DFT results

Q: What does HSE06 + SOC give for electrons in the conduction band of BaMg4Si3 (barium magnesium silicide) (P4/mmm)?
A: The Seebeck coefficient S at T = 600 K and doping concentration 1e+18 cm⁻³ is 43 μV/K, the Seebeck coefficient S at T = 600 K and doping concentration 1e+19 cm⁻³ is 41 μV/K, the Seebeck coefficient S at T = 600 K and doping concentration 1e+20 cm⁻³ is 21 μV/K and the Seebeck coefficient S at T = 600 K and doping concentration 1e+21 cm⁻³ is -37 μV/K.